Computed values

Cd2SnS3 (C2/m, monoclinic), C2/m order by LDA (remark: doubtful: it includes the strain energy of another functional's geometry) → total-energy difference E − E(ordered Immm) -10.31 meV per atom